quartz (silica) (P3221, no. 154), B-Zr pair (B_Si–Zr_Si) by DFT-HSE06 (remark: the host may rearrange around B_Si–Zr_Si(+1)) -> E(0/+1) - E_VBM 0.36 eV, E_CBM - E(0/+1) 7.42 eV
NbMo2O6 (P42/mnm) by OFR2 (remark: doubtful: it includes the strain energy of another functional's geometry) -> formation energy from the elements -2.21 eV atom⁻¹
Sb2Se2S, nanosheet by DFT (LDA) (remark: doubtful: it includes the strain energy of another functional's geometry) -> mixing energy relative to isostructural Sb2S3 and Sb2Se3 sheets 2.923 meV/atom
ZrTaV2Ge2 (P4mm, no. 99) by DFT-r2SCAN -> volume 15.9 Å³/atom